According to r2SCAN+rVV10 shifted to the HSE06 gap, C9H5O5Re (P-1) has a direct absorption onset at α = 1 μm⁻¹ of 4.35 eV, a calculated optical absorption onset relative to E_g of 0.05 eV, a direct absorption onset at α = 10 μm⁻¹ of 4.38 eV, an α_dir(589 nm) of 0.00 per μm and a photovoltaic efficiency limit of a 0.5 μm film from direct optical transitions of 0.0 %. At the r2SCAN+rVV10 level, KHg(CN)2Cl·H2O (Pnma) shows a hole effective mass along [010] of 0.59 mₑ and a hole effective mass along the a axis of 0.61 mₑ.